Mg2Ni6B in Fm-3m / r2SCAN+rVV10 / volume of the unit cell (Z = 4) 398.9 Å³
ordered Al0.5Ga0.5Sb in P-4m2 / DFT-PBE / volume of the unit cell (4 atoms) 120.5 Å³ / volume per atom 30.13 Å³
CuAgI2 in P-4m2 / DFT-PBEsol / volume of the unit cell (Z = 1) 118.7 Å³
Mg2Bi2AsP in C2 / DFT-HSE06 / volume of the unit cell 324.6 Å³ / number of formula units Z 2
Li2TaVO6 in R-3 / DFT-PBE / volume of the unit cell (hexagonal axes) 303.7 Å³ / number of atoms in the cell 30
OsSbTe in P21 / r2SCAN+rVV10 / volume of the unit cell 267.6 Å³ / number of atoms in the cell 12
CaTi3Sb4 in Fmmm / r2SCAN+rVV10 / volume of the unit cell 1427 Å³ / number of formula units Z 8
TaWCu6 in P4/mmm / DFT-r2SCAN / volume of the unit cell (Z = 1) 106.5 Å³ / volume per atom 13.31 Å³
RbAs4N3O6 in P6/mmm / DFT (LDA) / volume of the unit cell 220.6 Å³ / number of atoms in the cell 14 / volume per atom 15.76 Å³
Pb2CdSnSe4 in P2/m / DFT-PBEsol / volume of the unit cell 210.3 Å³ / number of formula units Z 1 / volume per atom 26.28 Å³
Al2GeSiTe6 in P1 / r2SCAN+rVV10 / volume of the unit cell 338.5 Å³ / number of atoms in the cell 10 / volume per atom 33.85 Å³
GeRuO4 in Cmmm / DFT-r2SCAN / volume of the unit cell (Z = 2) 120.2 Å³ / volume per atom 10.02 Å³
KFeF3 in Pm-3m / DFT-PBE (remark: not the ground state) / volume of the unit cell 71.45 Å³ / number of formula units Z 1
TeS in P63/mmc / DFT-r2SCAN / volume of the unit cell (4 atoms) 92.56 Å³
NbMoPt6Zn4 in I4/mmm / DFT-HSE06 / volume of the unit cell (Z = 2) 352.4 Å³ / volume per atom 14.68 Å³
Ge3SiO8 in R-3 / rigid-ion Morse (force field) / volume of the unit cell (hexagonal axes) 313.1 Å³ / number of atoms in the cell 36
Ca2ZnGa7 in P-4m2 / DFT-r2SCAN / volume of the unit cell 194.8 Å³ / number of atoms in the cell 10
Mg3SnSe4 in I-42m / DFT-PBEsol / volume of the unit cell (16 atoms) 458.7 Å³ / volume per atom 28.67 Å³
Fe3Ni in P4/mmm / DFT-r2SCAN / volume of the unit cell 46.36 Å³ / number of formula units Z 1
K9Ca3Rh4Si4 in P4/mmm / DFT-r2SCAN / volume of the unit cell (Z = 1) 808.4 Å³
BaGdO3 in Imma / DFT-r2SCAN / volume of the unit cell (20 atoms) 334.6 Å³ / volume per atom 16.73 Å³
Cs2Sb in Pnma / vdW-DF3-opt2 / volume of the unit cell 1119 Å³ / number of formula units Z 8
MgHf3O4 in Pm-3m / MACE-MPA-0 (machine-learned potential) / volume of the unit cell (Z = 1) 89.69 Å³
ThPo2 in Pnma / DFT-r2SCAN / volume of the unit cell (Z = 4) 417.0 Å³
C6H16ClN in P31c / rVV10 / volume of the unit cell 398.2 Å³ / number of atoms in the cell 48
Ti2Zr2O in P4/mmm / OFR2 / volume of the unit cell (5 atoms) 81.94 Å³ / volume per atom 16.39 Å³
La3Y2ScO9 in P3m1 / DFT-PBEsol / volume of the unit cell (15 atoms) 213.2 Å³ / volume per atom 14.21 Å³
Sr2OsGa in R3m / DFT-PBEsol / volume of the unit cell (hexagonal axes) 384.0 Å³ / number of atoms in the cell 12
TiCo5 in P4/mmm / DFT-r2SCAN / volume of the unit cell 136.1 Å³ / number of atoms in the cell 12
PbSn4Se5 in I4/mmm / optB88-vdW / volume of the unit cell 584.3 Å³ / number of formula units Z 2
Ba2ZrSnO6 in Fm-3m / DFT-PBEsol / volume of the unit cell (40 atoms) 589.9 Å³
ScIn2AlO6 in R3 / PET-OMat-S (machine-learned potential) / volume of the unit cell (hexagonal axes) 350.8 Å³ / number of atoms in the cell 30 / volume per atom 11.69 Å³